Within HSE06 hybrid DFT, Zn3B2N4 (space group R-3m, #166) is found to have a cell volume (hexagonal axes, Z = 9) of 1023 Å³.
Within DFT-LDA, Pd6Si (space group P4/mmm) is found to have a cell volume (Z = 1) of 100.5 Å³.
Within HSE12s, NiTeO (space group P4/nmm) (remark: doubtful: it relaxed to a cell whose proportions differ from the given one's by over 8%) is found to have a cell volume of 129.1 Å³ and a number of atoms in the cell of 6.
Within PET-OMat-S (machine-learned potential), Hf3NiSi4 (space group Pm, #6) is found to have a cell volume (Z = 1) of 130.0 Å³.
Sn2Zn2SSe3 (space group R3m, #160) was studied in MACE-MPA-0 (machine-learned potential), where its cell volume (hexagonal axes) equals 681.7 Å³, its number of atoms in the cell equals 24 and its volume per atom equals 28.41 Å³.
VZn3 (space group P6_3/mmc, #194) was studied in DFT (PBEsol), where its cell volume equals 107.2 Å³ and its number of formula units Z equals 2.
Within r2SCAN+D4, AgTa2F12 (space group P-1, #2) is found to have a cell volume of 216.4 Å³ and a number of atoms in the cell of 15.
KGdSSe (space group R3m, #160) was studied in DFT (PBEsol), where its cell volume (hexagonal axes) equals 325.4 Å³ and its number of formula units Z equals 3.
Within WC, CsNa2TaTeSe3 (space group Cm, #8) is found to have a cell volume of 512.9 Å³, a number of formula units Z of 2 and a volume per atom of 32.06 Å³.
Within MACE-MPA-0+D3(BJ) (machine-learned potential), orthorhombic magnesium silicon nitride is found to have a cell volume (16 atoms) of 169.3 Å³.
Within r2SCAN meta-GGA, KBiBeF6 (space group P21/m) is found to have a cell volume (18 atoms) of 249.5 Å³.
Within revPBE, AlB2-type ScB2 (space group P6/mmm) is found to have a cell volume (Z = 1) of 30.52 Å³.
Sc3Zn2Cd (space group P4/mmm, #123) was studied in r2SCAN meta-GGA, where its cell volume equals 117.4 Å³, its number of formula units Z equals 1 and its volume per atom equals 19.56 Å³.
Within r2SCAN meta-GGA, Pd5PtCu2 (space group P4/nmm, #129) is found to have a cell volume of 226.9 Å³, a number of atoms in the cell of 16 and a volume per atom of 14.18 Å³.
Within DFT (PBEsol), Hf6GeAs2 (space group P3, #143) is found to have a cell volume (Z = 2) of 337.0 Å³ and a volume per atom of 18.72 Å³.
In2Cu3 (space group R-3m) was studied in DFT (PBEsol), where its cell volume (hexagonal axes) equals 249.7 Å³ and its number of formula units Z equals 3.
Within r2SCAN meta-GGA, AgMgGaTe3 (space group I-42d, #122) is found to have a cell volume (Z = 8) of 1521 Å³.
Within DFT (PBE), Ti5C2N3 (space group R-3m) is found to have a cell volume (hexagonal axes) of 294.4 Å³, a number of atoms in the cell of 30 and a volume per atom of 9.812 Å³.
Within HSE06 hybrid DFT, NbIr2Al (space group Fm-3m, #225) is found to have a cell volume (16 atoms) of 242.1 Å³.
Within PET-OMat-S (machine-learned potential), MgPdTe (space group F-43m) is found to have a cell volume (12 atoms) of 263.7 Å³.
LuTa7O19 (space group P-6c2, #188) was studied in HSE06 hybrid DFT, where its cell volume (54 atoms) equals 659.9 Å³ and its volume per atom equals 12.22 Å³.
Within r2SCAN+D3(BJ), rock-salt SrO (space group Fm-3m) is found to have a cell volume (Z = 4) of 136.6 Å³.
ZrTa4C5 (space group I4/mmm, #139) was studied in r2SCAN meta-GGA, where its cell volume (Z = 2) equals 228.9 Å³ and its volume per atom equals 11.44 Å³.
FeS (space group I-4m2) was studied in r2SCAN+rVV10, where its cell volume equals 74.16 Å³ and its number of atoms in the cell equals 4.